Calculations on BaPb3-type yttrium trialuminide (YAl3) with r²SCAN yield a vibrational entropy S_vib at T = 50 K of 4.8 J/(mol K), a vibrational entropy S_vib at T = 100 K of 25.2 J/(mol K), a vibrational entropy S_vib at T = 200 K of 70.8 J/(mol K), a vibrational entropy S_vib at T = 298 K of 105.2 J/(mol K), a vibrational entropy S_vib at T = 600 K of 171.2 J/(mol K) and a vibrational entropy S_vib at T = 1000 K of 221.6 J/(mol K).
With PBEsol+DMFT, we obtain for CoW(101̄0) (space group P6₃/mmc, #194) (slab thickness = 4.1 Å) a Sommerfeld coefficient of 13.090 mJ/(mol K²).
With r2SCAN+rVV10, we obtain for a-Al₀.₅₈Ti₀.₄₂Ox (remark: a learned potential made the glass) a vibrational contribution to the entropy at room temperature of 1.77 k_B per atom and an E_ZPE of 83.9 meV per atom.
With r²SCAN, we obtain for Ni₂Si₃ (space group P6₃/mmc, #194) a softest optical mode frequency at q = 0 (negative if unstable) of 104.1 cm^-1, a linear CTE α_avg (300 K) of 9.272 10⁻⁶/K, a Grüneisen coefficient at a temperature of 300 K of 1.702, a constant-pressure heat capacity at room temperature of 109.95 J/(mol K) and a standard entropy at 298.15 K of 114.30 J/(mol K).
Calculations on AlFeRuTi (space group F4̄3m, #216) with PBEsol+DMFT yield a Sommerfeld coefficient of 16.636 mJ/(mol K²).
With r²SCAN, we obtain for SrTaF7 (space group P21/m) a vibrational entropy S_vib at T = 50 K of 23.4 J/(mol K), a vibrational entropy S_vib at T = 100 K of 70.2 J/(mol K), a vibrational entropy S_vib at T = 200 K of 156.6 J/(mol K), a vibrational entropy S_vib at T = 298 K of 225.0 J/(mol K), a vibrational entropy S_vib at T = 600 K of 365.4 J/(mol K) and a vibrational entropy S_vib at T = 1000 K of 477.0 J/(mol K).
With r²SCAN, we obtain for SnIn₁₅Mg₄ (space group P4/mmm, #123) an energy of cohesion of 2.34 eV per atom, a Fermi-level density of states of 0.36 per eV per atom, an unrenormalized Sommerfeld coefficient γ0 of 17.0 mJ/(mol K²), a ρ_calc of 6.49 g/cm³ and a formation enthalpy with spin-orbit coupling of -0.040 eV per atom.
With r²SCAN, we obtain for Fe₄Sc₃Ge₄ (space group Immm, #71) a distance to the convex hull of 27 meV per atom, an energy of cohesion of 4.70 eV per atom, a Fermi-level density of states of 0.67 per eV per atom, an unrenormalized Sommerfeld coefficient γ0 of 17.3 mJ/(mol K²) and a ρ_calc of 6.16 g/cm³.
Calculations on Al₃AuRh₂Zr₃(101̄0) (space group P6̄2m, #189) (slab thickness = 6.3 Å) with PBEsol+DMFT yield a Sommerfeld coefficient of 20.754 mJ/(mol K²).
Calculations on VWMo2Si8 (space group Cmm2) with PBEsol+DMFT yield a Sommerfeld coefficient of 12.88 mJ/(mol K²).
With PBEsol+DMFT, we obtain for Y2FeZnC (space group P4/mmm) (+1.2% uniaxial strain along [110]) a Sommerfeld coefficient of 6.845 mJ/(mol K²).
With r²SCAN, we obtain for GaMn₂Zr₃ (space group P4/mmm, #123) a distance to the convex hull of 142 meV per atom, an energy of cohesion of 4.60 eV per atom, a Fermi-level density of states of 0.58 per eV per atom, an unrenormalized Sommerfeld coefficient γ0 of 8.16 mJ/(mol K²) and a ρ_calc of 6.65 g/cm³.